{"formula": "Sc5GaN6", "sg": "C2/m", "xc": "DFT (PBEsol)", "cell volume V (24 atoms) [Å³]": 262.4, "volume per atom [Å³]": 10.94}
{"formula": "ordered Zn0.5Cd0.5Ga2O4", "sg": "C2/m", "xc": "MACE-MPA-0 (machine-learned potential)", "cell volume V (28 atoms) [Å³]": 316.5}
{"formula": "C18H14Cl4N2O6", "sg": "P-1", "xc": "r²SCAN+rVV10", "cell volume V (44 atoms) [Å³]": 473.9, "volume per atom [Å³]": 10.77}
{"formula": "Bi3Tl3Se2STe3", "sg": "Cm", "xc": "hybrid DFT (HSE06)", "cell volume V (Z = 2) [Å³]": 776.4}
{"formula": "Ca2MgAsSb", "sg": "Cmc2_1", "xc": "SevenNet-0 (machine-learned potential)", "cell volume V [Å³]": 565.4, "number of formula units Z": 4}
{"formula": "La3Y", "sg": "Pm-3m", "xc": "DFT (PBE)", "cell volume V (Z = 1) [Å³]": 143.7, "volume per atom [Å³]": 35.93}
{"formula": "IrAl3", "sg": "R-3m", "xc": "DFT (r2SCAN)", "cell volume V (hexagonal axes) [Å³]": 180.7, "number of formula units Z": 3}
{"formula": "AlB2-type zirconium diboride", "sg": "P6/mmm", "xc": "PET-OMATPES (a learned potential that was trained on r²SCAN), at its own relaxed structure and not DFT's", "cell volume V [Å³]": 30.90, "number of atoms in the cell": 3, "volume per atom [Å³]": 10.30}
{"formula": "NaSr3IrO6", "sg": "R-3c", "xc": "DFT (r2SCAN)", "cell volume V (hexagonal axes, 66 atoms) [Å³]": 927.3}
{"formula": "MgHF3·H2O", "sg": "P1", "xc": "DFT (r2SCAN)", "cell volume V (8 atoms) [Å³]": 66.72}
{"formula": "CeAuSn", "sg": "P6_3mc", "xc": "SevenNet-l3i5 (machine-learned potential)", "cell volume V (Z = 2) [Å³]": 152.6, "volume per atom [Å³]": 25.43}
{"formula": "SiGe2Sb4", "sg": "P2_1/m", "xc": "DFT (PBEsol)", "cell volume V [Å³]": 446.5, "number of atoms in the cell": 14, "volume per atom [Å³]": 31.90}
{"formula": "Pd4NiAgSn2", "sg": "Pmmm", "xc": "hybrid DFT (HSE06)", "cell volume V [Å³]": 126.6, "number of atoms in the cell": 8}
{"formula": "GaBNP", "sg": "P3m1", "xc": "DFT (r2SCAN)", "cell volume V [Å³]": 47.16, "number of formula units Z": 1}
{"formula": "Ba2MgCa", "sg": "Imm2", "xc": "PET-OMAD-S (machine-learned potential)", "cell volume V (Z = 2) [Å³]": 324.2}
{"formula": "Ir4Co", "sg": "I4/m", "xc": "MACE-MPA-0 (machine-learned potential)", "cell volume V (10 atoms) [Å³]": 138.2, "volume per atom [Å³]": 13.82}
{"formula": "Ta2AlB", "sg": "P6_3/mmc", "xc": "hybrid DFT (HSE06)", "cell volume V [Å³]": 120.1, "number of formula units Z": 2, "volume per atom [Å³]": 15.01}
{"formula": "Nb7Sn", "sg": "I4/mmm", "xc": "AM05", "cell volume V (Z = 2) [Å³]": 286.1, "volume per atom [Å³]": 17.88}
{"formula": "Zn6SeSTe4", "sg": "I222", "xc": "DFT (r2SCAN)", "cell volume V (24 atoms) [Å³]": 566.3, "volume per atom [Å³]": 23.60}
{"formula": "CoIr3", "sg": "Pm-3m", "xc": "MS2", "cell volume V [Å³]": 52.32, "number of formula units Z": 1, "volume per atom [Å³]": 13.08}
{"formula": "KTiPSe5", "sg": "C2/m", "xc": "PET-OMAD-S (machine-learned potential)", "cell volume V (32 atoms) [Å³]": 866.2}
{"formula": "Hg2ZnS3", "sg": "Cmc2_1", "xc": "DFT (PBEsol)", "cell volume V [Å³]": 556.5, "number of atoms in the cell": 24, "volume per atom [Å³]": 23.19}
{"formula": "BaAcF5", "sg": "C2/c", "xc": "DFT (r2SCAN)", "cell volume V (Z = 4) [Å³]": 487.5}
{"formula": "Nb3Co2Al3", "sg": "P-62m", "xc": "DFT (PBEsol)", "cell volume V (Z = 1) [Å³]": 120.3}
{"formula": "alpha-mercury(II) iodide", "sg": "P4_2/nmc", "xc": "PET-OMAD-S+D3(BJ) (machine-learned potential)", "cell volume V [Å³]": 218.8, "number of atoms in the cell": 6, "volume per atom [Å³]": 36.46}
{"formula": "Tl2SiF6", "sg": "Fm-3m", "xc": "DFT (r2SCAN)", "cell volume V [Å³]": 601.6, "number of formula units Z": 4, "volume per atom [Å³]": 16.71}
{"formula": "BiTl2FeO6", "sg": "R3", "xc": "DFT (PBEsol)", "remark": "not the ground state", "cell volume V (hexagonal axes, 30 atoms) [Å³]": 409.2, "volume per atom [Å³]": 13.64}
{"formula": "Mg2SnS2Te", "sg": "I4/mmm", "xc": "rMS-RPBEl", "cell volume V (Z = 2) [Å³]": 286.9}
{"formula": "Si2N2O (disilicon dinitride oxide)", "sg": "Cmc2_1", "xc": "SevenNet-0 (machine-learned potential)", "cell volume V (20 atoms) [Å³]": 243.6}
{"formula": "Na2Sr2TeS4", "sg": "C2/m", "xc": "DFT (r2SCAN)", "cell volume V (Z = 2) [Å³]": 479.7, "volume per atom [Å³]": 26.65}
{"formula": "B-tantala", "sg": "C2/c", "xc": "DFT (PBEsol)", "cell volume V [Å³]": 335.9, "number of atoms in the cell": 28}
{"formula": "YSc3InN5", "sg": "I4mm", "xc": "PET-OMat-S (machine-learned potential)", "cell volume V [Å³]": 250.8, "number of atoms in the cell": 20}